Computed values

According to HSE06, rutile GeO2(2 1 0) surface (terminated by O over O, Ge and O, from the bulk band edges) has a surface electron affinity of 5.97 eV.

According to r2SCAN, Ni6PdPt3 (P2_1/m) has a states at the Fermi level per eV per atom of its element (Ni 3d) of 1.02, a states at the Fermi level per eV per atom of its element (Pd 4d) of 0.63 and a states at the Fermi level per eV per atom of its element (Pt 5d) of 0.42.